According to r²SCAN, In2LaPb (P4/mmm, #123) has a 5d-projected electron count per La site in the occupied bands of 2.4, a La 5d-band center vs. E_F (occupied states) of -2.23 eV, a 4f-projected electron count per La site in the occupied bands of 0.2, a La 4f-band center vs. E_F (occupied states) of -1.15 eV, a 5s-projected electron count per In site in the occupied bands of 1.2 and an In 5s-band center vs. E_F (occupied states) of -5.09 eV.

At the HSE level, O2Sr (Cmcm, #63) (+2% equibiaxial strain in (001)) shows a calculated direct band gap of 4.656 eV.

According to r²SCAN, Ag3AuPt2(0001) (P-3m1, #164) (d_slab = 14.1 Å) has a γ_surf of 1.04 J/m2.

According to rev-vdW-DF2, AlCaPt2Sc(100) (I-4m2, #119) (d_slab = 10.4 Å) (remark: doubtful: it includes the strain energy of another functional's geometry) has a γ_surf of 1.31 J/m2.

At the r²SCAN level, Ga2HfZr (Amm2, #38) shows an elastic stiffness constant C44 of 73.2 GPa, an elastic stiffness constant C55 of 63.2 GPa and an elastic stiffness constant C66 of 141 GPa.

According to r²SCAN+rVV10, AuS3Br (P1) has a ΔE_f of 0.01 eV per atom.

According to r²SCAN+U, Cu3LaMn4O12 (Im-3, #204) has a volume magnetization μ_0M of 0.59 T and an electron spin polarisation at ε_F of 100 %.

At the r²SCAN level, Zr6NiAu2 (P-62m) shows a hyperbolic window width of 0.00 eV and an average interband ε₂ between 800 and 2500 nm of 48.

At the r²SCAN level, TiTa2S4 (C2/m) shows a DOS at the Fermi level (SOC included) of 0.42 per eV per atom and a cohesive energy E_c including the spin-orbit interaction of 5.80 eV per atom.

At the GGA-PBEsol level, AgCuHfPt (I-4m2, #119) shows a lowest optical-branch frequency at the BZ center (negative for an imaginary mode) of 102.4 1/cm, a ρ_ab (phonon-limited, 300 K) of 23.91 μΩ cm, a c-axis electron-phonon resistivity at room temperature of 62.03 μΩ cm, an electron-phonon mass enhancement parameter λ of 0.263 and an average distance an electron travels between collisions at room temperature of 8.834 nm.

At the r²SCAN level, F5HgSr (C2/c, #15) shows a minimum mercury–fluorine bond distance d_min of 2.03 Å and a minimum strontium–fluorine bond distance d_min of 2.40 Å.

At the r²SCAN level, AlB2 (P6/mmm) shows a phonon free energy F_ph(50 K) of 95 meV atom⁻¹, a phonon free energy F_ph(100 K) of 94 meV atom⁻¹, a phonon free energy F_ph(200 K) of 90 meV atom⁻¹, a phonon free energy F_ph(298 K) of 80 meV atom⁻¹, a phonon free energy F_ph(600 K) of 21 meV atom⁻¹ and a phonon free energy F_ph(1000 K) of -110 meV atom⁻¹.

At the vdW-DF3-opt2 level, AgSbSn2 (R-3m, #166) (-1% equibiaxial strain in (0001)) shows a mean density of states in a window of roughly ±0.2 eV centred on E_F of 0.426 states/eV per atom and a mean magnitude of the group velocity on the Fermi surface of 9.480 10⁵ m/s.

At the r²SCAN level, zinc substitution for gallium at the ZrB2(0001)/GaN(0001) interface (2.85×10¹⁴/cm²) (remark: a lone dopant may differ; an idealized interface; this method failed its lab check on Si and Ge) shows an n-type SBH modulation by the interfacial dopant, relative to the undoped contact of 0.03 eV.

According to r²SCAN, BaAg2SiS4 (I-42m) has a net magnetic moment μ of 0.00 μB/atom.

According to r²SCAN, BaO6Ru2Sr (Imm2, #44) (ε_[001] = +0.75%, uniaxial) has an average volume per atom of 12.6 Å³ per atom.